DFT results

We ran r²SCAN on TiMnIr2 (space group Fm-3m, #225) and found that its magnetic moment is 4.93 μB/formula unit. We ran r2SCAN+U+rVV10 on orthorhombic copper metagermanate and found that its magnetic moment is 0.00 μB/formula unit. We ran r²SCAN on MnCrSbO6 (space group P-42_1m, #113) (remark: the magnetic order is undecided) and found that its magnetic moment is 0.00 μB/formula unit. We ran r²SCAN on BiInS3 (space group Pnma) and found that its magnetic moment is 0.00 μB/formula unit. We ran r²SCAN on Sc2Co4NiZn3 (space group R-3m, #166) and found that its magnetic moment is 0.00 μB/formula unit. When Cd3BeO4 (space group Pnma, #62) is calculated with r²SCAN, the magnetic moment is 0.00 μB/formula unit. We ran r2SCAN+U on SrCu2O3 (space group Cmmm, #65) and found that its magnetic moment is 0.00 μB/formula unit. We ran HSE on TlInGa2P4 (space group I-4) and found that its magnetic moment is 0.00 μB/formula unit.